## 9R-BaMnO3 (space group R-3m), (10-14) surface, ending in half a plane of O over Mn
r²SCAN+U results
E − E_VBM of occupied surface states: 0.33 eV
energy of the lowest unoccupied surface state below the CBM: 0.15 eV
directionally averaged tensile surface stress: 0.9 N/m

## Ca2Sr2As2O(116) slab (space group I4/mmm), terminated by a half layer of Ca over As
r²SCAN+rVV10 results
E − E_VBM of occupied surface states: 0.16 eV
energy of the lowest unoccupied surface state below the CBM: 0.20 eV
directionally averaged tensile surface stress: 0.2 N/m

## AgMoO6P(001) slab (space group P2_1/c), terminated by Ag (out of AgO2) over a half layer of O, O, 2 O (out of AgO2) and AgMo2OP
r2SCAN results
E − E_VBM of occupied surface states: 0.13 eV
energy of the lowest unoccupied surface state below the CBM: 0.20 eV
directionally averaged tensile surface stress: -0.3 N/m

## SrTeO3·H2O(110) slab (space group P2_1/c), terminated by Te over H
r²SCAN+rVV10 results
E − E_VBM of occupied surface states: 0.22 eV
directionally averaged tensile surface stress: 0.2 N/m

## Sc3YO6(201) slab (space group Ia-3), terminated by O (out of 4 O) over Sc, ScO, O, 3 O (out of 4 O) and Y2Sc2
r2SCAN results
E − E_VBM of occupied surface states: 0.66 eV
directionally averaged tensile surface stress: -0.6 N/m

## CrScS3(0001) slab (space group R-3), terminated by Cr over 3 S
r2SCAN results
E − E_VBM of occupied surface states: 0.27 eV
directionally averaged tensile surface stress: 0.5 N/m

## LuYO2(O2) (space group Cm), (010) surface, ending in LuYO2(O2) over LuYO2(O2)
r2SCAN results
E − E_VBM of occupied surface states: 0.49 eV
energy of the lowest unoccupied surface state below the CBM: 0.71 eV
directionally averaged tensile surface stress: 0.8 N/m

## La2O(CN2)2 (space group C2/c), (100) surface, ending in N over C
r2SCAN results
E − E_VBM of occupied surface states: 0.23 eV
directionally averaged tensile surface stress: 1.0 N/m

## double perovskite TmSr2SbO6(010) slab, terminated by O over O and SrO
r2SCAN results
remark: 4f levels left out
E − E_VBM of occupied surface states: 0.80 eV
energy of the lowest unoccupied surface state below the CBM: 1.22 eV
directionally averaged tensile surface stress: 0.7 N/m

## RhLaS3(101) slab (space group Pnma), terminated by S over La
r2SCAN results
E − E_VBM of occupied surface states: 0.32 eV
directionally averaged tensile surface stress: 1.6 N/m

## Gd2B4O9(100) slab (space group P-1), terminated by a half layer of B over O
r2SCAN results
E − E_VBM of occupied surface states: 0.30 eV
energy of the lowest unoccupied surface state below the CBM: 0.35 eV
directionally averaged tensile surface stress: 0.6 N/m

## Ga2MgF6(11-1) slab (space group C2/c), terminated by a half layer of Ga2F2 over Ga
r2SCAN results
E − E_VBM of occupied surface states: 0.34 eV
directionally averaged tensile surface stress: 0.5 N/m

## GaNa3B4O9(100) slab (space group P2_1/m), terminated by Na over 2 O
r2SCAN results
E − E_VBM of occupied surface states: 0.18 eV
energy of the lowest unoccupied surface state below the CBM: 0.22 eV
directionally averaged tensile surface stress: 0.2 N/m

## alpha-GeSe(201) slab (space group Pnma), terminated by Se over Se and 2 Ge
r²SCAN+rVV10 results
E − E_VBM of occupied surface states: 0.11 eV
directionally averaged tensile surface stress: 0.2 N/m

## NiMn4O8 (space group C2/m), (20-1) surface, ending in half a plane of Ni over 2 O
r²SCAN+U results
E − E_VBM of occupied surface states: 0.18 eV
energy of the lowest unoccupied surface state below the CBM: 0.22 eV
directionally averaged tensile surface stress: -0.2 N/m

## rock-salt KH(210) slab, terminated by KH over KH
r2SCAN results
E − E_VBM of occupied surface states: 0.16 eV
directionally averaged tensile surface stress: 0.1 N/m

## reidite (ZrSiO4), (101)-oriented surface, terminated by O over Si, O, O and ZrO
r2SCAN results
E − E_VBM of occupied surface states: 0.66 eV
directionally averaged tensile surface stress: -1.5 N/m

## FeSbO4(131) slab (space group Cmmm), terminated by O over O and FeSb
r²SCAN+U results
E − E_VBM of occupied surface states: 0.17 eV
directionally averaged tensile surface stress: 0.9 N/m

## celestine (SrSO4) (space group Pnma), (100) surface, ending in O over S, 2 O and Sr
r2SCAN results
E − E_VBM of occupied surface states: 1.37 eV
energy of the lowest unoccupied surface state below the CBM: 0.34 eV
directionally averaged tensile surface stress: 0.6 N/m

## MgCaP2O7(001) slab (space group P-1), terminated by 2 O over O
r2SCAN results
E − E_VBM of occupied surface states: 0.30 eV
directionally averaged tensile surface stress: 1.7 N/m

## GaFeF6(01-12) slab (space group R-3), terminated by a half layer of F over 2 F, FeGa, 2 F and 2 F
r²SCAN+U results
E − E_VBM of occupied surface states: 1.05 eV
directionally averaged tensile surface stress: 0.3 N/m

## Mg4TeSe2S(001) slab (space group P-4m2), terminated by a half layer of Te over Mg
r²SCAN+rVV10 results
E − E_VBM of occupied surface states: 1.09 eV
directionally averaged tensile surface stress: 0.8 N/m

## Cr2ZnSrO8(11-212) slab (space group R-3), terminated by 2 O (out of Cr2ZnSrO8) over SrZnCr2O6 (out of Cr2ZnSrO8) and Cr2ZnSrO8
r2SCAN results
E − E_VBM of occupied surface states: 0.33 eV
directionally averaged tensile surface stress: 0.7 N/m

## UNa2TeO7(010) slab (space group Ama2), terminated by a half layer of Na2Te2 over O and 2 O
r2SCAN results
E − E_VBM of occupied surface states: 0.72 eV
directionally averaged tensile surface stress: 0.1 N/m

## CoLa2Ba2Te2O12(01-15) slab (space group R-3), terminated by LaO2 over Ba
r²SCAN+U results
E − E_VBM of occupied surface states: 0.17 eV
energy of the lowest unoccupied surface state below the CBM: 1.47 eV
directionally averaged tensile surface stress: 1.1 N/m

## Sr3GaN3 (space group P63/m), (10-10) surface, ending in Sr over N and Sr
r2SCAN results
E − E_VBM of occupied surface states: 0.32 eV
directionally averaged tensile surface stress: 1.2 N/m

## CuEr3SiS7(11-20) slab (space group P6_3), terminated by Er over ErS
r2SCAN results
remark: 4f levels left out
E − E_VBM of occupied surface states: 0.55 eV
energy of the lowest unoccupied surface state below the CBM: 0.23 eV
directionally averaged tensile surface stress: 0.3 N/m

## Nb3LiO8(10-1) slab (space group P2_1/c), terminated by 4 O over Nb
r2SCAN results
E − E_VBM of occupied surface states: 0.93 eV
directionally averaged tensile surface stress: -0.4 N/m

## alpha-Y2Si2O7(001) slab, terminated by O over O, O and Si
r2SCAN results
E − E_VBM of occupied surface states: 0.35 eV
directionally averaged tensile surface stress: -0.2 N/m

## AlPO4-31(02-21) slab, terminated by a half layer of O over O, a half layer of O and O
r2SCAN results
E − E_VBM of occupied surface states: 2.18 eV
energy of the lowest unoccupied surface state below the CBM: 0.29 eV
directionally averaged tensile surface stress: 0.1 N/m

## SrZr4(AsO4)6 (space group R-3), (10-14) surface, ending in O over Zr2O2
r2SCAN results
E − E_VBM of occupied surface states: 0.97 eV
energy of the lowest unoccupied surface state below the CBM: 0.43 eV
directionally averaged tensile surface stress: 0.3 N/m